First-principles data

With EAM (force field), we obtain for WCo3Al2 (P4/mmm) (remark: doubtful: it relaxed to a cell whose proportions differ from the given one's by over 8%) a volume of the conventional unit cell of 83.53 Å³ and a number of atoms in the cell of 6. Calculations on ordered InP₀.₂Sb₀.₈ (#160) with DFT (LDA) yield a volume of the conventional unit cell (hexagonal axes) of 957.1 Å³ and a number of atoms in the cell of 30. Calculations on wurtzite aluminium arsenide with DFT (LDA) yield a volume of the conventional unit cell (4 atoms) of 89.49 Å³. Calculations on Ni₂As (#225) with SOGGA yield a volume of the conventional unit cell (12 atoms) of 156.0 Å³.